Computed values

| formula | space group | functional | result |
|---|---|---|---|
| aluminum hydride | R-3c | PET-OMAD-S (machine-learned potential) | cell volume V (hexagonal axes, 24 atoms) 193.1 Å³ |
| AuCu3-type TmIn3 | - | B3LYP | volume of the unit cell 101.6 Å³; number of formula units Z 1 |
| Al2TeO6 | P-31m | DFT (r2SCAN) | conventional cell volume 83.34 Å³; number of atoms in the cell 9 |
| Ba2Mg2P2O | P63/mmc | DFT-PBEsol | unit cell volume 323.2 Å³; number of atoms in the cell 14 |
| CsLuSn2O6 | I-42m | SevenNet-l3i5 (machine-learned potential) | conventional cell volume (Z = 2) 276.2 Å³; volume per atom 13.81 Å³ |
| ZnGeO3 | Amm2 | DFT (r2SCAN) | cell volume V (10 atoms) 142.7 Å³ |
| CaMgPt3O8 | R3m | DFT (LDA) | unit cell volume (hexagonal axes) 470.6 Å³; number of atoms in the cell 39 |
| Hf2FePdSb2 | I-42d | DFT-PBEsol | unit cell volume (24 atoms) 464.6 Å³ |